| Crystal | Symmetry | Theory | Result |
|---|---|---|---|
| MoNb₃Se₂Te₆ | P3m1 | rev-vdW-DF2 | unit-cell volume (Z = 1) 299.9 Å³ |
| tetragonal rutile tin(IV) oxide | - | PBEsol+U | unit-cell volume (6 atoms) 73.39 Å³ |
| Al₁₄Ga₈Li₇Mg₂MnN₃₁Sr₈ | P1 | r²SCAN | cell volume V 857.7 Å³; number of formula units Z 1 |
| titanium(IV) bromide | Pa3̄ | MS2 | unit cell volume 1607 Å³; number of atoms in the cell 40; volume per atom 40.17 Å³ |
| CsCl-type GaRh | - | BLYP | unit cell volume (Z = 1) 29.66 Å³ |
| GaIrRhY₂ | Imm2 | r²SCAN | unit cell volume 200.3 Å³; number of formula units Z 2 |
| AlNi₂Zr | Fm3̄m | revPBE+D3 | unit-cell volume 219.2 Å³; number of formula units Z 4 |
| ZrTa2C3 | P-3m1 | revTPSS | volume of the unit cell (6 atoms) 69.42 Å³; volume per atom 11.57 Å³ |
| PbSi11 | P3m1 | MACE-MPA-0 (machine-learned potential) | cell volume 262.6 Å³; number of atoms in the cell 12 |
| Pb2ZrNbO6 | Fm-3m | MACE-MPA-0 (machine-learned potential) | unit cell volume (Z = 4) 573.4 Å³ |
| Hf₂PSeSi₂ | P4/nmm | r²SCAN | conventional cell volume 216.1 Å³; number of formula units Z 2 |
| PtRb₂Se₂ | Immm | PET-MAD-S 1.6 (machine-learned potential) | unit cell volume 296.0 Å³; number of formula units Z 2 |
| SrY12Ni6 | Im-3 | r²SCAN | cell volume (38 atoms) 996.4 Å³ |
| C₈Ge₂U₉ | I4/mmm | GGA-PBE | volume of the conventional unit cell 603.8 Å³; number of formula units Z 2; volume per atom 15.89 Å³ |
| MgO₆Si₂Zn | R3 | rigid-ion Morse (force field) | volume of the conventional unit cell (hexagonal axes) 274.9 Å³; number of atoms in the cell 30 |
| CoLa₂O₆Rh | C2/m | r²SCAN+U | unit cell volume (20 atoms) 246.6 Å³ |